First-principles data

| compound | space group | system | functional | remark | result |
|---|---|---|---|---|---|
| Li₂ZnW₂O₈ | P1̄, #2 | calculated at 300 K | r2SCAN meta-GGA | - | lattice thermal conductivity κL 3.2 W/(m K); kL (no isotope scattering) 3.3 W/(m K); κL at 100 nm grain size 2.6 W/(m K); thermal diffusivity of the lattice 1.1 mm²/s; constant-volume volumetric heat capacity ρc_v 2.93 MJ/(m³ K); heat-capacity-weighted anharmonic phonon linewidth as a percentage of frequency 3.1 |
| Na14Cd2O9 | P-3 | In on Cd's site, in the growth that favours it most | r²SCAN with HSE06 band edges | - | formation energy (EF = Eg/2) -0.53 eV |
| (010)-oriented Sc₈CoCu₂ surface | C2/m, #12 | Sc₈CoCu₂ termination above Sc₈CoCu₂ | r2SCAN meta-GGA | - | local magnetic moment of the topmost Co atoms 0.05 μB |
| beta-AgGaO₂ | - | mobile holes (h⁺) | HSE06 + spin-orbit coupling | The holes are so heavy that they may hop rather than move in bands, which the calculation assumes | maximum PF/τ at 300 K 15 ×10¹⁰ W/(m K² s); maximum PF/τ at 600 K 19 ×10¹⁰ W/(m K² s); maximum PF/τ at 900 K 19 ×10¹⁰ W/(m K² s) |
| Na₂Tl₃GaI₆ | C2/m, #12 | - | r²SCAN+rVV10 | - | cell volume per atom 37.6 Å^3/atom |
| Zr₄CuSnC₂ | P6̄m2, #187 | - | r2SCAN meta-GGA | - | electric field gradient (EFG) Vzz at carbon nuclei 0.14 ×10²¹ V/m²; EFG asymmetry parameter η at the C site 0.00 |
| CdMg₄O₅ | I4̄m2, #119 | [001]–[100] shear strain: +4.5% | HSE06 hybrid DFT | - | calculated minimum direct band gap 3.332 eV |
| CsCdMoF₆ | Imma, #74 | - | r²SCAN+U shifted to the HSE06 gap | - | direct absorption edge (α = 1 μm⁻¹) 5.24 eV; calculated absorption onset relative to the band gap 1.89 eV; direct absorption edge (α = 10 μm⁻¹) 6.77 eV; absorption coefficient at 589 nm from direct transitions 0.00 per μm; theoretical maximum power conversion efficiency of a 0.5 μm thick solar cell from direct absorption 0.0 % |